Computed values

tetragonal PbWO4 was studied in a calculation of effective masses (r2SCAN on HSE06's structure, without spin-orbit coupling), where its mean hole mass in r2SCAN equals 1.73 mₑ, its density-of-states mass of the electrons equals 4.24 mₑ, its electron mass in the lightest direction equals 0.77 mₑ, its electron mass in the heaviest direction equals 13.37 mₑ, its electrons' distance to the next band at their edge equals 0.57 eV and its density-of-states mass of the holes equals 5.07 mₑ.
Within a calculation of effective masses (r2SCAN on HSE06's structure, without spin-orbit coupling), MgGa2SiN4 in I-42m, tetragonal is found to have a mean hole mass in r2SCAN of 1.24 mₑ, a density-of-states mass of the electrons of 0.28 mₑ, an electron mass in the lightest direction of 0.27 mₑ, an electron mass in the heaviest direction of 0.32 mₑ, an electrons' distance to the next band at their edge of 0.58 eV and a density-of-states mass of the holes of 1.90 mₑ.